Computed values

formula	space group	method	harmonic heat capacity at 298 K by r2SCAN [J/(mol K)]
monoclinic HfAlF7	P2_1/c	r2SCAN, harmonic, at constant volume	176.4